Computed values

formula	space group	case	method	remark	result
orthorhombic AgScHfS4	Imma	electrons	HSE06 + SOC	-	Seebeck coefficient at 900 K (doping 1e+18 per cm³) -611 μV/K; Seebeck coefficient at 900 K (doping 1e+19 per cm³) -416 μV/K; Seebeck coefficient at 900 K (doping 1e+20 per cm³) -240 μV/K; Seebeck coefficient at 900 K (doping 1e+21 per cm³) -113 μV/K
NbIrPb	F-43m	-	PBEsol	-	shear modulus (Hill average) 58.86 GPa; Young's modulus (Hill average) 158.8 GPa; elastic constant C11 255.0 GPa; elastic constant C12 136.1 GPa; elastic constant C44 58.45 GPa
CaMgSi2O6	C2/c	-	r2SCAN	-	nearest neighbours (Si–O) 1.60 Å; nearest neighbours (Mg–O) 1.94 Å; nearest neighbours (Ca–O) 2.27 Å
delta-GeS2	I41/acd	Ga on Ge's site, in the growth that favours it most	r2SCAN+rVV10 with HSE06 band edges	further charges may be stable	formation energy with Fermi level in mid gap 0.38 eV
tetragonal SrMg2In	P4/nmm	-	r2SCAN	-	theoretical band gap 0.00 eV
monoclinic HfZrTiS6	Cm	sheet, 1 ML	HLE16	-	surface ionization energy 7.94 eV
tetragonal SrRhNiBiSb	P4/nmm	1/1 SL	r2SCAN	-	volume 22.2 Å³/atom
BaNd2MnS5	I4/mcm	-	r2SCAN	-	band centre from the valence band top (filled shells, S 3p) -2.43 eV
Na2MgFeF7 weberite	-	-	r2SCAN+U	-	energy of formation -3.13 eV/atom
monoclinic Sb6S3Se2Te4	Cm	under 4.5 GPa	PET-OMat-S+D3(BJ) (machine-learned potential)	-	lowest optical phonon at the zone centre (negative if imaginary) 45.62 cm⁻¹
Pt5PbSi	P4/mmm	electrons	r2SCAN + SOC	The undoped crystal's own electrons and holes change the coefficient by 10 μV/K or more up to 10²¹ per cm³ at 300 K, up to 10²¹ at 600 K and up to 10²¹ at 900 K, and the second set's often at heavier doping and lower temperature too. Those values hang on the overlap, and on giving electrons and holes the same relaxation time. HSE06 gives these bands no gap	Seebeck coefficient at 600 K (doping 1e+18 per cm³) -8 μV/K; Seebeck coefficient at 600 K (doping 1e+19 per cm³) -8 μV/K; Seebeck coefficient at 600 K (doping 1e+20 per cm³) -8 μV/K; Seebeck coefficient at 600 K (doping 1e+21 per cm³) -11 μV/K
monoclinic AgOsCl5	C2/c	-	r2SCAN+rVV10	-	volume 23.3 Å³/atom